According to PET-OMat-S (machine-learned potential), MoCoIrGe (space group F-43m) has a cell volume V of 217.8 Å³, a number of formula units Z of 4 and a volume per atom of 13.61 Å³.
According to r2SCAN, Sc2ZnAl3 (space group R-3m) has a volume of the unit cell (hexagonal axes) of 316.1 Å³ and a number of atoms in the cell of 18.
According to PBEsol, GaLuO3 (space group R3) (remark: doubtful) has a volume of the unit cell (hexagonal axes) of 356.3 Å³ and a number of atoms in the cell of 30.
At the LDA level, Cu2ZnGa2Se3S2 (space group Cm) shows a cell volume (20 atoms) of 396.2 Å³.
At the MACE-MPA-0 (machine-learned potential) level, HfZrTi2O8 (space group I-4) shows a volume of the unit cell of 265.1 Å³ and a number of atoms in the cell of 24.
At the WC level, Li2PdIn (space group F-43m) shows a unit-cell volume of 252.6 Å³ and a number of formula units Z of 4.
According to r²SCAN+rVV10, Ag2TeBr6 (space group C2/m) has a unit cell volume (18 atoms) of 528.1 Å³.
According to r2SCAN, NaMgAs (space group P4/nmm) has a unit cell volume of 137.3 Å³ and a number of atoms in the cell of 6.
According to LDA, zinc-blende AgI has a unit cell volume (8 atoms) of 257.9 Å³.
According to PET-OMat-S (machine-learned potential), Ag4Si (space group I-42m) has a unit-cell volume of 185.5 Å³ and a number of atoms in the cell of 10.
At the revTPSS level, ordered Sn0.5Ge0.5O2 (space group I41/a) shows a unit cell volume (24 atoms) of 252.0 Å³ and a volume per atom of 10.50 Å³.
According to HSE06, chalcopyrite CuBS2 has a conventional cell volume of 226.0 Å³ and a number of atoms in the cell of 16.